DFT results

r²SCAN + SOC run on GaMgSm in No. 189 (remark: The undoped crystal's own electrons and holes change the coefficient by 10 μV/K or more up to 10²⁰ per cm³ at 300 K, up to 10²¹ at 600 K and up to 10²¹ at 900 K, and the second set's often at heavier doping and lower temperature too. Those values, of which some even have their sign reversed, hang on the overlap, and on giving electrons and holes the same relaxation time. r2SCAN can close a real gap. In the DFT code and without spin-orbit coupling, HSE06 gives these bands no gap) finished: undoped Seebeck coefficient (300 K) = -26 μV/K, undoped Seebeck coefficient (600 K) = -37 μV/K, undoped Seebeck coefficient (900 K) = -35 μV/K
r²SCAN run on GeIrPr in No. 62 finished: nearest neighbours (Ir–Ge) = 2.51 Å, nearest neighbours (Pr–Ir) = 3.04 Å
r²SCAN run on B₄Ca₂NiRh₄ in No. 69 finished: plasma frequency = 2.12 eV, rms Fermi velocity = 4.75 ×10⁵ m/s, resistivity times mean free path = 54.3 ×10⁻¹⁶ Ω m², lowest plasma frequency = 2.03 eV, highest plasma frequency = 2.23 eV, resistivity times mean free path along best axis = 47.5 ×10⁻¹⁶ Ω m²
r²SCAN run on B₂HfO₆Sr in No. 148 finished: rms displacement along one axis at 0 K (Sr) = 0.043 Å, rms displacement along one axis at 0 K (Hf) = 0.029 Å, rms displacement along one axis at 0 K (B) = 0.052 Å, rms displacement along one axis at 0 K (O) = 0.059 Å
r²SCAN run on Au₆CaGe₂ in No. 123 finished: volume = 19.2 Å³/atom
PBEsol+DMFT run on LaNiO2 in P4/mmm, +1.6% uniaxial strain along [001] finished: largest lasting moment of a d shell in the paramagnet = 0.794 μB, largest instantaneous moment of a d shell = 1.085 μB
r²SCAN+rVV10 run on AsBrCd₂ in No. 122 finished: density = 5.15 g/cm³, energy above competing phases = 48 meV/atom, cohesive energy = 2.24 eV/atom
HSE06 + SOC run on altaite (lead telluride), p-type transport finished: Seebeck coefficient at 900 K (doping 1e+18 per cm³) = 4 μV/K, Seebeck coefficient at 900 K (doping 1e+19 per cm³) = 155 μV/K, Seebeck coefficient at 900 K (doping 1e+20 per cm³) = 279 μV/K, Seebeck coefficient at 900 K (doping 1e+21 per cm³) = 138 μV/K
r²SCAN+rVV10 run on C₃₂H₁₆GeI₂N₈ in No. 2 finished: electrons per atom (filled shells, N 2p) = 3.5, band centre from the valence band top (filled shells, N 2p) = -5.08 eV, electrons per atom (filled shells, H 1s) = 0.7, band centre from the valence band top (filled shells, H 1s) = -6.27 eV, electrons per atom (filled shells, I 5p) = 5.4, band centre from the valence band top (filled shells, I 5p) = -1.17 eV
an optimally tuned hybrid (PBE-based, with a spin-orbit correction) run on HfO₃Zn in No. 167 finished: calculated excess of the least direct gap over the band gap, by the optimally tuned hybrid = 0.00 eV
r²SCAN run on V₃Ge/AlGaN₂(0001) Schottky junction finished: interface energy = 0.85 J/m²
r²SCAN+rVV10 run on Ce₃K₃Se₈Ti in No. 166 finished: site moments (Ce) = 0.99 μB, site moments (Ti) = 0.05 μB
PBEsol+DMFT at 600 K with a fixed double counting run on orthorhombic dicobalt silicide, double counting: fixed, bands: pbesol, kelvin: 600 finished: magnetic ions' share of the states at the poorer edge of the gap by DMFT, taken as 0 if there is no gap or a wide band sets it = 0.00 %
r²SCAN+U run on CoF₆Fr₂Li in No. 12 finished: electron mass (along b) = 39 m_e
Boltzmann equation in r²SCAN+rVV10 run on Al₃SbTe₃ in No. 25, temperature: 300 finished: mean lattice thermal conductivity at 300 K by the Boltzmann equation in r2SCAN = 6.93 W/(m K), lattice thermal conductivity in r2SCAN with dispersion forces at 300 K in the worst direction = 4.70 W/(m K), ratio of the lattice thermal conductivity in r2SCAN with dispersion forces at 300 K in the best direction to that in the worst = 2.3, mean width of the phonons, as a share of their frequency, in r2SCAN with dispersion forces at 300 K = 0.6 %, share of the lattice thermal conductivity that is tunnelling between modes at 300 K by the Boltzmann equation in r2SCAN = 1.00 %
r²SCAN with HSE06 band edges run on crystalline AgTi deposited on HfO₂ (remark: a learned potential made the glass; doubtful) finished: hole barrier = 4.279 eV